monoclinic In1 N1 Y2 (C2/m) by HSE06 -> cell volume 168.4 Å³, number of formula units Z 2
orthorhombic Bi6 In2 Sr5 (Pbam) by r²SCAN+rVV10 -> cell volume 919.9 Å³, number of atoms in the cell 26, volume per atom 35.38 Å³
tetragonal Cu7 Ni1 (I4/mmm) by EAM (force field) -> cell volume 187.5 Å³, number of atoms in the cell 16, volume per atom 11.72 Å³
trigonal ruthenium triiodide (RuI$_3$) (P$\bar{3}$1m) by r²SCAN+rVV10 -> cell volume 259.4 Å³, number of formula units Z 2
rhombohedral C1 Hf1 N3 Ti3 (R3m) by PET-OMAD-S (machine-learned potential) -> cell volume (hexagonal axes) 240.0 Å³, number of formula units Z 3
hexagonal strontium monoxide (SrO) (P6$_3$/mmc) by PET-OMAD-S (machine-learned potential) -> cell volume 66.16 Å³, number of formula units Z 2
W2B (I4/m) by r2SCAN -> cell volume 147.2 Å³, number of atoms in the cell 12
CoNiAl2 (P4/mmm) by MS0 -> cell volume (4 atoms) 45.88 Å³, volume per atom 11.47 Å³